{"compound": "Ba1 La4 Te5", "space_group": "C2/m", "method": "r2SCAN+rVV10", "energy above hull [meV/atom]": 22, "cohesive energy [eV/atom]": 5.04, "states at Fermi level [per eV per atom]": 0.60, "unenhanced Sommerfeld coefficient [mJ/(mol K²)]": 14.0, "density [g/cm³]": 6.28, "formation energy with spin-orbit coupling [eV/atom]": -1.868}